With AFQMC on cohesion (against r²SCAN+rVV10), we obtain for chalcopyrite LiAlTe$_{2}$ an AFQMC correction to the cohesive energy of -0.04 eV atom⁻¹. With AFQMC on cohesion (against r²SCAN), we obtain for orthorhombic Ge1 Mg2 N4 Si1 [Pmn2$_{1}$] an AFQMC correction to the cohesive energy of 0.04 eV atom⁻¹.